Compound; Symmetry; Case; Theory; Computed band gap [eV]
Mg₃AlSb₃; Pnma; -; r2SCAN; 0.20
C₄H₄N₈O₂; P2₁/c; at p = 6 GPa; rVV10; 1.82
MnIr₃; P6̄m2; -; LDA; 0.00
AgZnGaTe₃; Cm; -; r2SCAN; 0.47
RbCN; Pmmn; -; HSE06; 6.92
MgScInZn; Pmmm; -; HSE12s; 0.00
Ag₂HgGeSe₂Te₂; Fmm2; -1.5% [100] uniaxial strain; HSE06; 0.31
ordered MgSe₀.₁₂₅S₀.₁₂₅Te₀.₇₅; Pm; -; TASK; 4.63
Ca₂IrB; R3m; -; r2SCAN+rVV10; 0.00
PdRh₂Te₂; Ibam; -; HSE06; 0.00
Y₃BiS₆; R3̄; -; HSE06; 2.86
ordered Ta₁.₅Nb₁.₅W; Pmmm; -; r2SCAN; 0.00